DFT results

1. CoNiSi4 (Pmmn, no. 59), (100) surface plane, 3.8 Å thick: PBEsol density of states within about 0.2 eV of the Fermi level 0.439 states/eV per atom
2. Ba2TmInSe5 (Cmc21, no. 36), T/K = 300: r²SCAN+rVV10 lattice thermal conductivity (a) 3.0 W/(m K), lattice thermal conductivity (b) 0.94 W/(m K), lattice thermal conductivity (c) 1.3 W/(m K)